Calculated properties

Ca$_{10}$Ge$_6$F (I-42m)
functional: r2SCAN meta-GGA
states at the Fermi level: 0.70 per eV per atom

Mg2ZrZn3 (P4/mmm)
functional: r2SCAN meta-GGA
unscreened plasma energy of free electrons: 4.67 eV
least unscreened plasma energy over polarisations: 3.55 eV
lowest plasmon: 14.04 eV
plasmonic quality −ε1/ε2 at 633 nm: 0.27
sunlight absorbed by an opaque piece: 33 %
daylight through a 10 nm film: 19 %

Y12Pd6Bi (Im-3)
functional: r2SCAN meta-GGA
colour CIELAB (L*): 76
colour CIELAB (a*): 1
colour CIELAB (b*): 0.00
colour CIELAB (C*): 1

LiRhSi$_2$ (P2$_1$/m)
functional: PET-OMat-S (machine-learned potential)
remark: doubtful; without LO-TO splitting
highest zone-center phonon frequency: 400 cm-1

Rb2U2VSe6 (C2/m)
functional: r2SCAN+rVV10
states at the Fermi level: 0.19 per eV per atom

FePd$_5$Pt$_6$ (Cmmm)
functional: r2SCAN + spin-orbit coupling
magnetic anisotropy constant: 3.81 MJ/m³
magnetic hardness parameter: 4.73
bound on the energy product: 43 kJ/m³
spin magnetisation: 0.46 T

Ti$_5$Co$_8$Rh$_2$In$_5$ (R-3m)
functional: r2SCAN meta-GGA
net magnetic moment: 0.32 μB/atom

Ge3Te2Se (P-3m1), holes
functional: HSE06 + spin-orbit coupling
highest power factor over relaxation time (900 K): 190 ×10¹⁰ W/(m K² s)

KV(HPO$_3$)$_2$ (Cmc2$_1$)
functional: r2SCAN+U
electrons per atom (filled shells, K 3p): 6.0
band centre from the valence band top (filled shells, K 3p): -13.00 eV
electrons per atom (filled shells, V 3d): 3.0
band centre from the valence band top (filled shells, V 3d): -2.50 eV
electrons per atom (filled shells, H 1s): 1.0
band centre from the valence band top (filled shells, H 1s): -5.58 eV

CsRb$_3$TlBr$_5$ (P1)
functional: HSE12s
transverse speed of sound in a polycrystal: 1.278 km/s
elastic Debye temperature: 121.3 K

strontium metatantalate (C2/m), +2.4% [100]/[010] shear strain
functional: DFT-LDA
theoretical smallest direct gap: 4.063 eV
observed: unstrained SrTa2O6 (orthorhombic, Pnma): band gap 4.4 eV

Ba$_2$BiCu$_4$O$_8$ (Cmmm)
functional: r2SCAN+U
largest spin moment within a sphere: 0.60 μB

(0001) Ga$_2$AlGe$_3$As$_3$O$_{18}$ surface (P312)
functional: r2SCAN meta-GGA
surface semilocal ionisation energy: 9.58 eV
surface semilocal electron affinity: 6.74 eV

C18H12CuS12 (P-1)
functional: r2SCAN+rVV10
states at the Fermi level: 0.064 per eV per atom

La$_3$PdIn$_5$ (P-62m)
functional: r2SCAN meta-GGA
mean Bader charge (La): 1.37 e
mean Bader charge (Pd): -1.10 e
mean Bader charge (In): -0.60 e

Ni$_2$IrPt$_2$ (R-3m), compare: mixture
functional: LDA against the same mixture relaxed again
energy in LDA above the mixture of its competing phases: 48 meV per atom